Computed values

r²SCAN+rVV10 gives a-Hf0.89Al0.11O1.945 (remark: a learned potential made the glass; this method failed its lab check; its conductivities tend to be low) a Allen-Feldman thermal conductivity at 300 K of 0.833 W/(m K) and a thermal diffusivity at 300 K of 0.329 mm²/s.

r²SCAN+rVV10 gives amorphous In68Mg18Al14 oxide (remark: a learned potential made the glass; this method failed its lab check; its conductivities tend to be low) a Allen-Feldman thermal conductivity at 300 K of 0.787 W/(m K) and a thermal diffusivity at 300 K of 0.316 mm²/s.

r²SCAN+rVV10 gives a-Al0.76Ti0.24O1.62 (remark: a learned potential made the glass; this method failed its lab check; its conductivities tend to be low) a Allen-Feldman thermal conductivity at 300 K of 1.43 W/(m K) and a thermal diffusivity at 300 K of 0.562 mm²/s.

r²SCAN+rVV10 gives a-(CaO)0.575(Al2O3)0.277(SiO2)0.079(MgO)0.069 (remark: a learned potential made the glass; this method failed its lab check; its conductivities tend to be low) a Allen-Feldman thermal conductivity at 300 K of 1.03 W/(m K) and a thermal diffusivity at 300 K of 0.466 mm²/s.

r²SCAN+rVV10 gives amorphous Hf70Zr19Nb11 oxide (remark: a learned potential made the glass; this method failed its lab check; its conductivities tend to be low) a Allen-Feldman thermal conductivity at 300 K of 0.892 W/(m K) and a thermal diffusivity at 300 K of 0.352 mm²/s.

r²SCAN+rVV10 gives a-Ta0.51Al0.31Nb0.18O2.19 (remark: a learned potential made the glass; this method failed its lab check; its conductivities tend to be low) a Allen-Feldman thermal conductivity at 300 K of 0.705 W/(m K) and a thermal diffusivity at 300 K of 0.321 mm²/s.

r²SCAN+rVV10 predicts that a-Si0.83N0.17 (density 2.543 g/cm³) (remark: a learned potential made the glass; this method failed its lab check; its conductivities tend to be low) has a Allen-Feldman thermal conductivity at 300 K of 0.787 W/(m K) and a thermal diffusivity at 300 K of 0.431 mm²/s.